Computed values

Compound; Space group; Case; Method; Remark; Result
CrB-type BV; -; uniaxial ε_[100] = -2.25%, ε⊥ = 0; PBEsol+DMFT; -; "largest lasting magnetic moment of any d shell in the paramagnetic regime 0.051 Bohr magnetons; largest instantaneous d-shell moment m_inst 1.758 Bohr magnetons; quasiparticle mass enhancement 1.171"
YTi2Co2; I4/mmm; -; PBEsol+DMFT; -; "largest lasting magnetic moment of any d shell in the paramagnetic regime 0.103 Bohr magnetons; largest instantaneous d-shell moment m_inst 1.641 Bohr magnetons; quasiparticle mass enhancement 1.163"
H6NaRuY; F-43m, cubic; -; PBEsol+DMFT; -; "largest lasting magnetic moment of any d shell in the paramagnetic regime 0.022 Bohr magnetons; largest instantaneous d-shell moment m_inst 1.279 Bohr magnetons"
Ni4GeSi; P4/mmm; -; PBEsol+DMFT; -; "largest lasting magnetic moment of any d shell in the paramagnetic regime 0.046 Bohr magnetons; largest instantaneous d-shell moment m_inst 0.987 Bohr magnetons; quasiparticle mass enhancement 1.224"
Ba2CuIrO6; I4/m, tetragonal; biaxially strained by +3% in the (100) plane; PBEsol+DMFT; -; "largest lasting magnetic moment of any d shell in the paramagnetic regime 0.795 Bohr magnetons; largest instantaneous d-shell moment m_inst 0.944 Bohr magnetons"
AlNi4Si3Y2; P-4m2, tetragonal; +1.6% equibiaxial strain in (001), other strain components zero; PBEsol+DMFT; -; "largest lasting magnetic moment of any d shell in the paramagnetic regime 0.087 Bohr magnetons; largest instantaneous d-shell moment m_inst 1.010 Bohr magnetons; quasiparticle mass enhancement 1.158"
CN2Ni; Cmcm, orthorhombic; -; PBEsol+DMFT; -; "largest lasting magnetic moment of any d shell in the paramagnetic regime 1.699 Bohr magnetons; largest instantaneous d-shell moment m_inst 1.789 Bohr magnetons"
tetragonal Ge2Mo; -; uniaxially strained by -0.8% along [001]; PBEsol+DMFT; -; "largest lasting magnetic moment of any d shell in the paramagnetic regime 0.045 Bohr magnetons; largest instantaneous d-shell moment m_inst 1.710 Bohr magnetons; quasiparticle mass enhancement 1.067"
Ba2MnO6W; I4/mmm, tetragonal; sulfur-on-oxygen substitution (S_O), 1 of 18 replaced; PBEsol+DMFT; not the ground state; "largest lasting magnetic moment of any d shell in the paramagnetic regime 4.780 Bohr magnetons; largest instantaneous d-shell moment m_inst 4.803 Bohr magnetons"
InMn4Nb; F-43m, cubic; neutral indium antisite on the niobium site (In_Nb), cell size N_atoms = 24; PBEsol+DMFT; -; "largest lasting magnetic moment of any d shell in the paramagnetic regime 3.189 Bohr magnetons; largest instantaneous d-shell moment m_inst 3.452 Bohr magnetons"
HfO6Pb2Ru; I4/m, tetragonal; -; PBEsol+DMFT; -; "largest lasting magnetic moment of any d shell in the paramagnetic regime 1.664 Bohr magnetons; largest instantaneous d-shell moment m_inst 2.024 Bohr magnetons"
Ga2VZr6 (10-10); P-62m, hexagonal; 6.5 Å thick film; PBEsol+DMFT; -; "largest lasting magnetic moment of any d shell in the paramagnetic regime 0.181 Bohr magnetons; largest instantaneous d-shell moment m_inst 1.873 Bohr magnetons; quasiparticle mass enhancement 1.022"
ScAuCo4; F-43m; -; PBEsol+DMFT; -; "largest lasting magnetic moment of any d shell in the paramagnetic regime 0.813 Bohr magnetons; largest instantaneous d-shell moment m_inst 1.587 Bohr magnetons; quasiparticle mass enhancement 2.443"
Fe5PtNi2; I4/mmm; -; PBEsol+DMFT; -; "largest lasting magnetic moment of any d shell in the paramagnetic regime 2.045 Bohr magnetons; largest instantaneous d-shell moment m_inst 2.501 Bohr magnetons"
FeMnNbSc; P42/mmc, tetragonal; biaxially strained by +3% in the (001) plane; PBEsol+DMFT; -; "largest lasting magnetic moment of any d shell in the paramagnetic regime 0.841 Bohr magnetons; largest instantaneous d-shell moment m_inst 2.058 Bohr magnetons; quasiparticle mass enhancement 1.720"
MgAgAs-type ErNiSb; -; -; PBEsol+DMFT; -; "largest lasting magnetic moment of any d shell in the paramagnetic regime 0.000 Bohr magnetons; largest instantaneous d-shell moment m_inst 0.952 Bohr magnetons"
Al2Ti; P6222, hexagonal; -; PBEsol+DMFT; -; "largest lasting magnetic moment of any d shell in the paramagnetic regime 0.372 Bohr magnetons; largest instantaneous d-shell moment m_inst 1.713 Bohr magnetons; quasiparticle mass enhancement 1.230"
TiPtAu2; Cmcm; -; PBEsol+DMFT; -; "largest lasting magnetic moment of any d shell in the paramagnetic regime 0.338 Bohr magnetons; largest instantaneous d-shell moment m_inst 1.629 Bohr magnetons; quasiparticle mass enhancement 1.256"
GaGe3Ti2; Amm2, orthorhombic; biaxially strained by +0.8% in the (001) plane; PBEsol+DMFT; -; "largest lasting magnetic moment of any d shell in the paramagnetic regime 0.085 Bohr magnetons; largest instantaneous d-shell moment m_inst 1.639 Bohr magnetons; quasiparticle mass enhancement 1.131"
GeHfV; P4/nmm, tetragonal; -; PBEsol+DMFT; -; "largest lasting magnetic moment of any d shell in the paramagnetic regime 0.182 Bohr magnetons; largest instantaneous d-shell moment m_inst 1.849 Bohr magnetons; quasiparticle mass enhancement 1.213"
Nb2Pd9V; P4/mmm, tetragonal; neutral palladium vacancy (Vac_Pd) (site 1 of 4), cell size N_atoms = 24; PBEsol+DMFT; -; "largest lasting magnetic moment of any d shell in the paramagnetic regime 3.019 Bohr magnetons; largest instantaneous d-shell moment m_inst 3.208 Bohr magnetons"
MnSn; P213, cubic; -; PBEsol+DMFT; -; "largest lasting magnetic moment of any d shell in the paramagnetic regime 3.324 Bohr magnetons; largest instantaneous d-shell moment m_inst 3.508 Bohr magnetons"
C2Cr3N5Zr4; R3m, rhombohedral; -; PBEsol+DMFT; -; "largest lasting magnetic moment of any d shell in the paramagnetic regime 2.615 Bohr magnetons; largest instantaneous d-shell moment m_inst 2.958 Bohr magnetons"